First-principles data

r²SCAN gives MgZrPd2Cu2Al2 (P-4m2) (remark: metallic, and in good metals electrons carry most of the heat) a B/G ratio of 3.29, a longitudinal wave speed c_L of 5.11 km/s, a speed of sound (transverse waves) of 2.38 km/s, a mean sound velocity v_m of 2.68 km/s, a Debye characteristic temperature of 321 K and a minimum lattice thermal conductivity κ_min of 0.89 W/(m·K). r²SCAN gives Al3Au2Ga (P-4m2) (remark: metallic, and in good metals electrons carry most of the heat) a B/G ratio of 3.07, a longitudinal wave speed c_L of 4.45 km/s, a speed of sound (transverse waves) of 2.12 km/s, a mean sound velocity v_m of 2.39 km/s, a Debye characteristic temperature of 270 K and a minimum lattice thermal conductivity κ_min of 0.70 W/(m·K). r²SCAN gives Co6MnP4 (P-6m2) (remark: metallic, and in good metals electrons carry most of the heat) a B/G ratio of 2.11, a longitudinal wave speed c_L of 6.98 km/s, a speed of sound (transverse waves) of 3.76 km/s, a mean sound velocity v_m of 4.20 km/s, a Debye characteristic temperature of 562 K and a minimum lattice thermal conductivity κ_min of 1.6 W/(m·K). r²SCAN predicts that Ag3Ga8Ho3 (Immm) (remark: metallic, and in good metals electrons carry most of the heat) has a B/G ratio of 1.79, a longitudinal wave speed c_L of 4.25 km/s, a speed of sound (transverse waves) of 2.40 km/s, a mean sound velocity v_m of 2.67 km/s, a Debye characteristic temperature of 301 K and a minimum lattice thermal conductivity κ_min of 0.72 W/(m·K).